Simulation summary

1. SnPbSi2CGe3 (space group Cm): HSE06 frequency of the lowest Γ-point optical mode (negative values denote imaginary frequencies) 28.90 cm-1